{"formula": "K2LiAgBr2Cl2", "sg": "Pmm2", "xc": "DFT-PBEsol", "remark": "without LO-TO splitting", "ω_max(Γ) [cm-1]": 286}